Calculated properties

Q: What does r2SCAN+D3(BJ) give for the point defect Br_S (site 7 of 8) in HfNbSn2S8 (hafnium niobium tin sulfide) (P3m1) (1 of 24 replaced) (remark: doubtful: the cells may differ in a second way, such as a distortion that only some of them made, so their differences needn't come from the stated change)?
A: The ΔE_sub is 0.3 eV.